With DFT-r2SCAN, we obtain for rhombohedral Ni3Te2 (#155) a spectral extent of optical hyperbolicity of 0.00 eV and an average interband ε₂ between 800 and 2500 nm of 41.
With DFT-r2SCAN, we obtain for orthorhombic ZrV5Mo6 (#71) a spectral extent of optical hyperbolicity of 0.00 eV and an average interband ε₂ between 800 and 2500 nm of 43.
With DFT-r2SCAN, we obtain for MgZr3Ti (C2/m) a spectral extent of optical hyperbolicity of 0.00 eV and an average interband ε₂ between 800 and 2500 nm of 50.
Calculations on hexagonal Hf3Zr3CoAs2 (#189) with DFT-r2SCAN yield a spectral extent of optical hyperbolicity of 0.00 eV and an average interband ε₂ between 800 and 2500 nm of 31.
With DFT-r2SCAN, we obtain for orthorhombic Ca2Hg (#62) a spectral extent of optical hyperbolicity of 0.00 eV and an average interband ε₂ between 800 and 2500 nm of 31.
Calculations on tetragonal Ca2Pt3GaGe4 (#115) with DFT-r2SCAN yield a spectral extent of optical hyperbolicity of 0.00 eV and an average interband ε₂ between 800 and 2500 nm of 31.
Calculations on hexagonal Mg3IrAg2In3 (#189) with DFT-r2SCAN yield a spectral extent of optical hyperbolicity of 0.00 eV and an average interband ε₂ between 800 and 2500 nm of 58.
With DFT-r2SCAN, we obtain for monoclinic Zr2Se2S (#15) a spectral extent of optical hyperbolicity of 0.29 eV and an average interband ε₂ between 800 and 2500 nm of 17.